Computed values

Formula, Symmetry, Case, Theory, Remark, Result
HfZrO4 (hafnium zirconium oxide), "Pc, #7", "La–La defect pair (La_Hf–La_Hf), an ordered alloy", hybrid DFT (HSE06), La_Hf–La_Hf(-2) can rearrange into a lower defect; La_Hf–La_Hf can rearrange into a lower defect, binding energy (positive if they attract) (La_Hf(-1) + La_Hf(-1) → La_Hf–La_Hf(-2)) -0.26 eV
RbLi2As, Pmmn, -, r2SCAN+rVV10, -, quadrupole coupling size (Li) 0.297 MHz; highest NQR line (Li) 0.148 MHz; field gradient Vzz (As) 6.28 ×10²¹ V/m²; field gradient's asymmetry (As) 0.46; quadrupole coupling size (As) 47.3 MHz; highest NQR line (As) 24.4 MHz
Mg4ZnSe5 (magnesium zinc selenide), "Cmc21, #36", -, hybrid DFT (HSE06), -, calculated band gap 3.39 eV
Ba2SrB18, P4/mmm, -, DFT (r2SCAN), -, field gradient Vzz (Ba) -0.06 ×10²¹ V/m²; field gradient's asymmetry (Ba) 0.00; quadrupole coupling size (Ba) 0.366 MHz; highest NQR line (Ba) 0.183 MHz; field gradient Vzz (Sr) -0.04 ×10²¹ V/m²; field gradient's asymmetry (Sr) 0.00
SrSn2F11 (strontium tin fluoride), "Cmmm, #65", -, DFT (r2SCAN), -, net spin moment (with spin-orbit coupling) 1.00 μB per formula unit
Li8PtO6 (lithium platinum oxide), "R-3, #148", at 300 K, DFT (r2SCAN), -, lattice thermal conductivity within one 100 nm grain (a) 3.8 W/(m K); lattice thermal conductivity within one 100 nm grain (b) 3.8 W/(m K); lattice thermal conductivity within one 100 nm grain (c) 4.4 W/(m K)
CsIn(SO4)2, P-3, -, DFT (r2SCAN), -, "electrons per atom (filled shells, Cs 5p) 6.0; band centre from the valence band top (filled shells, Cs 5p) -5.24 eV; electrons per atom (filled shells, In 5s) 0.5; band centre from the valence band top (filled shells, In 5s) -7.19 eV; electrons per atom (filled shells, In 5p) 0.8; band centre from the valence band top (filled shells, In 5p) -5.87 eV"
RaSnAs2, I4/mcm, (211) surface, r2SCAN+rVV10, -, surface energy 0.59 J/m²
Cs3PdPb4 intermetallic, "Pmmn, #59", -, "r2SCAN+DMFT at 600 K with a fixed double counting, paramagnetic", -, "paramagnet's gap by DMFT 0.0 eV; mass enhancement by DMFT 1.01; electronic heat capacity coefficient γ by DMFT, per formula unit 5.1 mJ/(mol K²); largest instantaneous local moment along one axis by DMFT 0.62 μB; paramagnet's largest lasting local moment along one axis by DMFT 0.00 μB"
C13H13NO3S, "P-1, #2", -, r2SCAN+rVV10, -, quadrupole coupling size (S) 6.52 MHz; highest NQR line (S) 3.32 MHz
KHg2ScCl8 (potassium mercury scandium chloride), "P-1, #2", -, r2SCAN+rVV10, -, calculated band gap 3.01 eV
TiTa3C3Si, R3m, -, DFT (PBEsol), -, calculated band gap 0.00 eV